Simulation summary

[r2SCAN meta-GGA] Al3BC3 [R-3m], disordered solid solution (remark: The cell didn't keep the structure that is given, since its atoms lie 0.30 Å (rms) from their sites, so its values are those of a distorted form): atomic volume = 10.4 A^3/atom
[OFR2] PdPt2AgO6 [Cmmm]: calculated bandgap energy = 0.00 eV
[r2SCAN+rVV10] YGaS3 [Ama2], interchange of one Ga atom and one Y atom, charge: 0: formation energy of a close antisite pair = 1.25 eV
[HSE06 hybrid DFT] La2AsPO8 [I-4], +2% [100] uniaxial strain: c = 11.81 Å, density ρ = 5.497 g/cm3, ⟨dNN⟩ = 1.762 Å, minimum first-shell distance around P = 1.548 Å, longest center-to-vertex distance in the P coordination polyhedron = 1.548 Å, average strain perpendicular to the loading direction = -0.759 %
[r2SCAN meta-GGA] LuBiO3 [Pnma]: bulk modulus K = 136 GPa
[r2SCAN meta-GGA] HfTa5W6 [C2/m], neutral tantalum on the tungsten site (14-fold site), supercell size: 24 atoms: average displacement of first-nearest-neighbor atoms away from the defect site = 0.008 Å, largest host-atom relaxation distance = 0.040 Å
[r2SCAN+rVV10] NaCaAcCl6 [P-31c]: E_hull = 100 meV atom⁻¹, cohesive energy Ec = 4.30 eV atom⁻¹, density ρ = 3.15 g/cm3, formation enthalpy with spin-orbit coupling = -2.628 eV atom⁻¹
[r2SCAN, from the optical spectrum] Li2AgAl2 [R-3m]: Drude plasma frequency = 6.42 eV
[r2SCAN+SOC] rhombohedral Bi (remark: The undoped crystal's own electrons and holes change the coefficient by 10 μV/K or more up to 10¹⁹ per cm³ at 300 K, up to 10²⁰ at 600 K and up to 10²⁰ at 900 K, and the second set's often at heavier doping and lower temperature too. Those values, of which some even have their sign reversed, hang on the overlap, and on giving electrons and holes the same relaxation time. r2SCAN can close a real gap. HSE06 gives these bands no gap): Sa (undoped, 300 K) = -67 uV/K, Sa (undoped, 600 K) = -22 uV/K, Sa (undoped, 900 K) = 2 uV/K, undoped c-axis Seebeck coefficient at room temperature = -108 uV/K, undoped c-axis Seebeck coefficient at 600 K = -65 uV/K, undoped c-axis Seebeck coefficient at 900 K = -52 uV/K
[r2SCAN+rVV10 with HSE06 band edges] Ti9Se2(100) contact on KDyS2(0001) (remark: this method failed a lab check: a barrier's change between two metals on one substrate; 4f levels left out): φBn = 0.04 eV, φBp = 3.12 eV
[r2SCAN meta-GGA] Ca3(SeO4)(TeO3)2 [P21]: density of states effective mass for electrons = 3.3 m0, 300 K effective density of conduction-band states NC = 1.5e+20 cm⁻³, ΔE to next CB = 0.00 eV, hole effective mass = 7.1 m0, mdh* = 4.9 m0, effective valence band density of states (300 K) = 2.7e+20 cm⁻³
[r2SCAN+rVV10] Sr3TaAs3O [Pnma], at 600 K: κph ∥ a = 2.1 W/mK, LTC along the b-axis = 2.0 W/mK, κph ∥ c = 1.2 W/mK